Simulation summary

Pm-3m YMg(111) on P-3m1 SrMg2N2(0001) by r2SCAN+rVV10 (remark: this method failed a lab check: work of separation) → work of separation 1.60 J/m²
Co1 S1 Y2 in Cmcm by r2SCAN meta-GGA → states at the Fermi level 0.30 per eV per atom